First-principles data

Y₃Ag₃Ga₈ (space group Immm); DFT-PBEsol; magnetic moment 0.00 Bohr magnetons per atom
Sr₄Ca₉Cd₄O₁₇ (space group P4/mmm); DFT-r2SCAN; magnetic moment 0.00 Bohr magnetons per atom
Co2NiCu (space group P3m1), (11-20) surface, 4.9 Å film; DFT-PBEsol; magnetic moment 1.04 Bohr magnetons per atom
MgCoIn (space group Pmmm); DFT-r2SCAN; magnetic moment 0.00 Bohr magnetons per atom
SrB₄O₇ (space group Pmn2₁); DFT-HSE06; magnetic moment 0.00 Bohr magnetons per atom
KIn₃Cl₆ (space group Pmc2₁); r²SCAN+rVV10; magnetic moment 0.00 Bohr magnetons per atom
Ag₂Al₁₃ (space group P3̄m1); DFT-r2SCAN; magnetic moment 0.00 Bohr magnetons per atom
KUCuS₃ (space group Cmcm), uniaxial [001] strain of +1.5%; AM05; magnetic moment 0.33 Bohr magnetons per atom
Zr5Se4 (space group I4/m); DFT-r2SCAN; magnetic moment 0.00 Bohr magnetons per atom
RbAg₂ThCl₈ (space group P1̄); r²SCAN+rVV10; magnetic moment 0.00 Bohr magnetons per atom
Ag₂₄VSb₇S₃₂ (space group Cm); r²SCANh; magnetic moment 0.00 Bohr magnetons per atom
ZnSnN₂ (space group P3m1); DFT-r2SCAN; magnetic moment 0.00 Bohr magnetons per atom
Ca₂TaVO₆ (space group P2₁/c); DFT-r2SCAN; magnetic moment 0.00 Bohr magnetons per atom
Rb3Th2PuSe6 (space group C2/m); r²SCAN+rVV10; magnetic moment 0.00 Bohr magnetons per atom
CmCl₃ (space group P6₃/m), (101̄0) slab, 6.4 Å thick film; DFT-r2SCAN; magnetic moment 1.75 Bohr magnetons per atom
PuGe (space group Pnma); DFT-r2SCAN; magnetic moment 2.94 Bohr magnetons per atom
CsPbNpTe₃ (space group P2₁/m); r²SCAN+rVV10; magnetic moment 0.67 Bohr magnetons per atom
CrO (space group Cccm); r²SCAN+U; magnetic moment 0.00 Bohr magnetons per atom
Sc6Co2Ge (space group Immm); DFT-r2SCAN; magnetic moment 0.00 Bohr magnetons per atom
SrCd₂As₂ (space group P3̄m1); DFT-r2SCAN; magnetic moment 0.00 Bohr magnetons per atom
Y2CoWO6 (space group R-3); HSEsol; magnetic moment 0.30 Bohr magnetons per atom
Ba2PdO3 (space group Immm); DFT-r2SCAN; magnetic moment 0.00 Bohr magnetons per atom
CrCo₂Ge (space group P4/mmm), biaxial ε_∥ = +1.6%, (110) plane; DFT (LDA); magnetic moment 1.00 Bohr magnetons per atom
FeRu (space group Pm3̄m); DFT-r2SCAN; magnetic moment 0.00 Bohr magnetons per atom
Mn₂Fe₅Pd₃ (space group P2/m); DFT-HSE06; magnetic moment 2.54 Bohr magnetons per atom
CoPdSb₆ (space group C2/m); r²SCAN+rVV10; magnetic moment 0.04 Bohr magnetons per atom
Fe₃Rh₂PdNi₆ (space group Pmm2); DFT-HSE06; magnetic moment 1.43 Bohr magnetons per atom
SrPt₃Rh₄O₁₂ (space group Im3̄); DFT-r2SCAN; magnetic moment 0.08 Bohr magnetons per atom
Ir₄Co₅ (space group I4/mmm), (100) slab, 7.7 Å thick film; DFT-PBEsol; magnetic moment 0.93 Bohr magnetons per atom
HfMnNi6 (space group P4/mmm); DFT-r2SCAN; magnetic moment 0.73 Bohr magnetons per atom
Rh₂Zn₅ (space group R3̄m); DFT-r2SCAN; magnetic moment 0.00 Bohr magnetons per atom
CuGa₂GeO₆ (space group P1); DFT-r2SCAN; magnetic moment 0.10 Bohr magnetons per atom